Simulation summary

Q: What does PBEsol+D3(BJ) give for ilmenite-type CaSnO3 (under biaxial strain of -1.5% in the (0001) plane)?
A: The average electron effective mass is 0.37 mₑ.

Task: estimate the HSE06 result for Hf2SnZrSe8 (P3m1).
Answer: average electron effective mass 0.47 mₑ

Q: What does r2SCAN+rVV10 give for CaSn4Te5 (#139)?
A: The average electron effective mass is 0.19 mₑ.

Q: What does r²SCAN give for SmCdB5O10 (#14)?
A: The average electron effective mass is 0.72 mₑ.

Task: estimate the r2SCAN+rVV10 result for Ba3YSb3 (#15).
Answer: average electron effective mass 0.51 mₑ

In the lab, PbS (halite, Fm-3m) shows an electron mass of 0.16 m_e (density-of-states).
Task: estimate the r2SCAN, without spin-orbit coupling, over all directions result for PbS (P4/ncc).
Answer: average electron effective mass 0.35 mₑ

Task: estimate the PBEsol result for ordered Mg1.5Hg0.5MnS3 (#156) (remark: not the ground state; doubtful).
Answer: average electron effective mass 0.28 mₑ

Q: What does r²SCAN give for LaScO2S (#63)?
A: The average electron effective mass is 0.85 mₑ.

Q: What does HSE06 with spin-orbit coupling where it matters, over all directions give for tetragonal PbTiO3 (#99)?
A: The average electron effective mass is 1.01 mₑ.

Task: estimate the r²SCAN result for chalcopyrite ZnGeP2 (I-42d) (-0.5% biaxial strain in the (110) plane).
Answer: average electron effective mass 0.36 mₑ

Q: What does r²SCAN give for Al4CO4 (#36) (uniaxial [001] strain of +1%)?
A: The average electron effective mass is 0.39 mₑ.

Task: estimate the r²SCAN result for Al2B4As3PSb2 (#8) (remark: doubtful).
Answer: average electron effective mass 0.17 mₑ